Simulation summary

## monoclinic Li₃Y₂BiSe₆ (lithium yttrium bismuth selenide) (No. 12)
r2SCAN meta-GGA results
principal component of the electric field gradient at the yttrium site: -0.194 ×10²¹ V/m²
Y-site field-gradient asymmetry parameter: 0.61
principal component of the electric field gradient at the bismuth site: -4.61 ×10²¹ V/m²
Bi-site field-gradient asymmetry parameter: 0.45
absolute value of eQV_zz/h at the bismuth nucleus: 47.1 MHz
highest pure quadrupole resonance frequency of bismuth: 7.72 MHz

## Hf3NiCu2Zn3 (P-62m)
r2SCAN meta-GGA results
principal component of the electric field gradient at the zinc site: -1.58 ×10²¹ V/m²
Zn-site field-gradient asymmetry parameter: 0.06
absolute value of eQV_zz/h at the zinc nucleus: 4.66 MHz
highest pure quadrupole resonance frequency of zinc: 1.40 MHz

## Nb4Fe2In5 (P2/m)
r2SCAN meta-GGA results
principal component of the electric field gradient at the iron site: -3.21 ×10²¹ V/m²
Fe-site field-gradient asymmetry parameter: 0.71

## tetragonal Y₂TiPt₄Al₃ intermetallic (No. 115)
r2SCAN meta-GGA results
principal component of the electric field gradient at the yttrium site: 4.91 ×10²¹ V/m²
Y-site field-gradient asymmetry parameter: 0.39
principal component of the electric field gradient at the titanium site: 0.36 ×10²¹ V/m²
Ti-site field-gradient asymmetry parameter: 0.00
absolute value of eQV_zz/h at the titanium nucleus: 2.14 MHz
highest pure quadrupole resonance frequency of titanium: 0.459 MHz

## cubic ScNbCr₄ intermetallic (No. 216)
r2SCAN meta-GGA results
principal component of the electric field gradient at the scandium site: 0.44 ×10²¹ V/m²
Sc-site field-gradient asymmetry parameter: 0.17
absolute value of eQV_zz/h at the scandium nucleus: 2.33 MHz
highest pure quadrupole resonance frequency of scandium: 0.498 MHz
principal component of the electric field gradient at the niobium site: -2.52 ×10²¹ V/m²
Nb-site field-gradient asymmetry parameter: 0.48

## Y2SnF8 (C2/m)
r2SCAN meta-GGA results
principal component of the electric field gradient at the yttrium site: 2.89 ×10²¹ V/m²
Y-site field-gradient asymmetry parameter: 0.39
principal component of the electric field gradient at the tin site: 7.81 ×10²¹ V/m²
Sn-site field-gradient asymmetry parameter: 0.16

## FeCoNi2 (I4/mmm)
r2SCAN meta-GGA results
principal component of the electric field gradient at the nickel site: -0.63 ×10²¹ V/m²
Ni-site field-gradient asymmetry parameter: 0.00
absolute value of eQV_zz/h at the nickel nucleus: 2.49 MHz
highest pure quadrupole resonance frequency of nickel: 1.24 MHz

## NdCdPO (R-3m)
r2SCAN meta-GGA results
principal component of the electric field gradient at the cadmium site: 8.48 ×10²¹ V/m²
Cd-site field-gradient asymmetry parameter: 0.00
principal component of the electric field gradient at the phosphorus site: 1.55 ×10²¹ V/m²
P-site field-gradient asymmetry parameter: 0.00
principal component of the electric field gradient at the oxygen site: -1.95 ×10²¹ V/m²
O-site field-gradient asymmetry parameter: 0.00

## Na3Ca2PaTe6 (C2/m)
r2SCAN+rVV10 results
principal component of the electric field gradient at the calcium site: 0.20 ×10²¹ V/m²
Ca-site field-gradient asymmetry parameter: 0.14
absolute value of eQV_zz/h at the calcium nucleus: 0.200 MHz
highest pure quadrupole resonance frequency of calcium: 0.043 MHz
principal component of the electric field gradient at the protactinium site: -1.77 ×10²¹ V/m²
Pa-site field-gradient asymmetry parameter: 0.46

## tetragonal HfZrCo₄B₄ (hafnium zirconium cobalt boride) (No. 123)
r2SCAN meta-GGA results
principal component of the electric field gradient at the hafnium site: -19.2 ×10²¹ V/m²
Hf-site field-gradient asymmetry parameter: 0.00
absolute value of eQV_zz/h at the hafnium nucleus: 1565 MHz
highest pure quadrupole resonance frequency of hafnium: 335 MHz
principal component of the electric field gradient at the zirconium site: -7.07 ×10²¹ V/m²
Zr-site field-gradient asymmetry parameter: 0.00

## cubic YFeF₆ (yttrium iron fluoride) (No. 225)
r2SCAN+U results
principal component of the electric field gradient at the yttrium site: -0.008 ×10²¹ V/m²
Y-site field-gradient asymmetry parameter: 0.00
principal component of the electric field gradient at the iron site: 0.00 ×10²¹ V/m²
principal component of the electric field gradient at the fluorine site: 8.06 ×10²¹ V/m²
F-site field-gradient asymmetry parameter: 0.00

## tetragonal ZrAl intermetallic (No. 123)
r2SCAN meta-GGA results
principal component of the electric field gradient at the zirconium site: 3.60 ×10²¹ V/m²
Zr-site field-gradient asymmetry parameter: 0.00
absolute value of eQV_zz/h at the zirconium nucleus: 15.3 MHz
highest pure quadrupole resonance frequency of zirconium: 4.59 MHz
principal component of the electric field gradient at the aluminum site: -2.68 ×10²¹ V/m²
Al-site field-gradient asymmetry parameter: 0.00